First-principles data

Calculations on Mg2SnTe4 (magnesium tin telluride) (I-42m, no. 121) with r2SCAN yield a unit cell volume (Z = 2) of 512.0 Å³.
With r2SCAN, we obtain for DyCuGe3 (dysprosium copper germanide) (Cmmm, no. 65) a unit cell volume of 371.8 Å³ and a number of formula units Z of 4.
Calculations on NaLaFeNbO6 (P2_1, no. 4) with r2SCAN+U yield a unit cell volume (Z = 2) of 243.2 Å³.
Calculations on Ce2AuN2Br (P4/nmm) with r2SCAN yield a unit cell volume (Z = 2) of 244.7 Å³ and a volume per atom of 20.39 Å³.
Calculations on Ca4BiTe2Br (I4/mmm, no. 139) with PBEsol+D3 yield a unit cell volume (Z = 2) of 487.1 Å³ and a volume per atom of 30.44 Å³.
With MACE-MPA-0 (machine-learned potential), we obtain for TiPd5Si4 (titanium palladium silicide) (P4/mmm, no. 123) a unit cell volume (Z = 1) of 143.1 Å³.
Calculations on HgBe2S2Se (Imm2, no. 44) with PW91 yield a unit cell volume (Z = 2) of 224.8 Å³ and a volume per atom of 18.73 Å³.
With HSE06, we obtain for ZrTi2TaGe2 (zirconium titanium tantalum germanide) (P4mm, no. 99) a unit cell volume of 101.7 Å³, a number of atoms in the cell of 6 and a volume per atom of 16.95 Å³.
With r2SCAN, we obtain for Sr2Al3Si (strontium aluminum silicide) (Pmm2, no. 25) a unit cell volume of 159.8 Å³, a number of formula units Z of 1 and a volume per atom of 26.63 Å³.
Calculations on TiMoN2 (titanium molybdenum nitride) (P-3m1, no. 164) with LDA yield a unit cell volume of 37.66 Å³, a number of formula units Z of 1 and a volume per atom of 9.416 Å³.
Calculations on Cd2Hg2SeTe3 (Amm2) with PET-OMat-S (machine-learned potential) yield a unit cell volume of 561.2 Å³, a number of formula units Z of 2 and a volume per atom of 35.07 Å³.
Calculations on PbCdSn2Te4 (P2/m) with MACE-MPA-0 (machine-learned potential) yield a unit cell volume of 259.6 Å³, a number of atoms in the cell of 8 and a volume per atom of 32.45 Å³.
With r2SCAN, we obtain for SrPbF6 (strontium lead fluoride) (R-3, no. 148) a unit cell volume (hexagonal axes, Z = 3) of 324.0 Å³.
Calculations on HfVS2Se2 (P-3m1, no. 164) with LDA yield a unit cell volume of 115.6 Å³ and a number of atoms in the cell of 6.
With MACE-MPA-0+D3(BJ) (machine-learned potential), we obtain for Bi2GeO5 (Cmc21) a unit cell volume (32 atoms) of 469.6 Å³.
Calculations on Li4Mg intermetallic (C2/m, no. 12) with MEAM (force field) yield a unit cell volume (Z = 2) of 212.5 Å³.
With LDA, we obtain for L12 PdCu3 a unit cell volume of 47.12 Å³, a number of atoms in the cell of 4 and a volume per atom of 11.78 Å³.
Calculations on CsKPdBr4 (I-4m2) with MACE-MPA-0 (machine-learned potential) yield a unit cell volume (Z = 2) of 593.2 Å³.
Calculations on Mg3Cd3Sb4 (P-42m) with PET-MAD-S 1.6 (machine-learned potential) yield a unit cell volume of 298.6 Å³ and a number of atoms in the cell of 10.
Calculations on Pt2CuIn intermetallic (Fm-3m, no. 225) with BEEF-vdW yield a unit cell volume (16 atoms) of 261.0 Å³.
With r2SCAN, we obtain for LiMn2TaO6 (lithium manganese tantalum oxide) (R3, no. 146) a unit cell volume (hexagonal axes) of 314.4 Å³ and a number of atoms in the cell of 30.
Calculations on Ba3SrSn3Si (Cm) with PBEsol yield a unit cell volume of 561.9 Å³ and a number of formula units Z of 2.
With PET-MAD-S 1.6 (machine-learned potential), we obtain for TiRuNiGa intermetallic (P4mm, no. 99) a unit cell volume of 53.57 Å³ and a number of atoms in the cell of 4.
Calculations on Y3RhIr2InSn2 (Amm2, no. 38) with r2SCAN yield a unit cell volume (Z = 2) of 378.7 Å³.